| Formula | Functional | Remark | Result |
|---|---|---|---|
| Pnma GeS(100) on I-42d CuBS2(110) | r2SCAN+rVV10 with HSE06 band edges | - | valence band discontinuity ΔE_v (positive if higher in GeS) 0.97 eV; conduction band discontinuity ΔE_c (positive if higher in GeS) -0.08 eV |
| P42/mnm TiO2(110) on 4H SiC(10-10) | r2SCAN+rVV10 with HSE06 band edges | - | valence band discontinuity ΔE_v (positive if higher in TiO2) -1.33 eV; conduction band discontinuity ΔE_c (positive if higher in TiO2) -1.10 eV |
| cubic BaS (100)/orthorhombic GeAsSe (001) heterointerface | r2SCAN+rVV10 with HSE06 band edges | - | valence band discontinuity ΔE_v (positive if higher in BaS) 0.505 eV; conduction band discontinuity ΔE_c (positive if higher in BaS) 1.29 eV |
| hexagonal GaN (11-20)/orthorhombic CaTiO3 (010) heterointerface | r2SCAN+rVV10 with HSE06 band edges | - | valence band discontinuity ΔE_v (positive if higher in GaN) 2.10 eV; conduction band discontinuity ΔE_c (positive if higher in GaN) 1.37 eV |
| R-3m RbErO2(0001) on I41/amd YPO4(100) | r2SCAN+rVV10 with HSE06 band edges | 4f levels left out | valence band discontinuity ΔE_v (positive if higher in RbErO2) 5.90 eV; conduction band discontinuity ΔE_c (positive if higher in RbErO2) 3.12 eV |
| cubic SrTiO3 (100)/MoSi2-type OsAl2 (001) heterointerface | r2SCAN+rVV10 with HSE06 band edges | - | valence band discontinuity ΔE_v (positive if higher in SrTiO3) -2.81 eV; conduction band discontinuity ΔE_c (positive if higher in SrTiO3) -0.513 eV |
| cubic Ge (110)/orthorhombic Pb2OClF (010) heterointerface, lattice match 2 | r2SCAN+rVV10 with HSE06 band edges | - | valence band discontinuity ΔE_v (positive if higher in Ge) 2.33 eV; conduction band discontinuity ΔE_c (positive if higher in Ge) -0.333 eV |
| monoclinic BaTi2O5 (10-1)/tetragonal Th2N2Te (103) heterointerface | r2SCAN+rVV10 with HSE06 band edges | - | valence band discontinuity ΔE_v (positive if higher in BaTi2O5) -2.68 eV; conduction band discontinuity ΔE_c (positive if higher in BaTi2O5) -1.16 eV |
| Fm-3m GeTe(111) on P-421m BaSe3(100) | r2SCAN+rVV10 with HSE06 band edges | - | valence band discontinuity ΔE_v (positive if higher in GeTe) 1.83 eV; conduction band discontinuity ΔE_c (positive if higher in GeTe) 0.25 eV |
| P-3m1 Pd3P2S8(0001) on P63/mmc BN(0001) | r2SCAN+rVV10 with HSE06 band edges | - | valence band discontinuity ΔE_v (positive if higher in Pd3P2S8) -0.330 eV; conduction band discontinuity ΔE_c (positive if higher in Pd3P2S8) -3.32 eV |
| tetragonal Sr2ZnN2 (001)/cubic Si (100) heterointerface | r2SCAN+rVV10 with HSE06 band edges | - | valence band discontinuity ΔE_v (positive if higher in Sr2ZnN2) -0.14 eV; conduction band discontinuity ΔE_c (positive if higher in Sr2ZnN2) 0.36 eV |
| monoclinic Al2O3 (100)/orthorhombic RuP2 (101) heterointerface | r2SCAN+rVV10 with HSE06 band edges | - | valence band discontinuity ΔE_v (positive if higher in Al2O3) -3.04 eV; conduction band discontinuity ΔE_c (positive if higher in Al2O3) 2.55 eV |
| tetragonal CuInSe2 (110)/tetragonal AlInP2 (100) [zincblende (110)] heterointerface | r2SCAN+rVV10 | not checked against measurements | valence band discontinuity ΔE_v (positive if higher in CuInSe2) 0.58 eV; conduction band discontinuity ΔE_c (positive if higher in CuInSe2) -1.20 eV |
| α-Mg3Sb2 (01-11)/hexagonal Li3As (10-11) heterointerface, lattice match 4 | r2SCAN+rVV10 with HSE06 band edges | - | valence band discontinuity ΔE_v (positive if higher in Mg3Sb2) 0.509 eV; conduction band discontinuity ΔE_c (positive if higher in Mg3Sb2) -0.0547 eV |
| tetragonal Sr2ZnN2 (001)/sodalite-type Ca4Al6O13 (100) heterointerface | r2SCAN+rVV10 with HSE06 band edges | - | valence band discontinuity ΔE_v (positive if higher in Sr2ZnN2) 3.78 eV; conduction band discontinuity ΔE_c (positive if higher in Sr2ZnN2) -0.200 eV |
| P63/mmc Li3P(0001) on Fm-3m CaF2(111) | r2SCAN+rVV10 with HSE06 band edges | - | valence band discontinuity ΔE_v (positive if higher in Li3P) 6.03 eV; conduction band discontinuity ΔE_c (positive if higher in Li3P) -2.17 eV |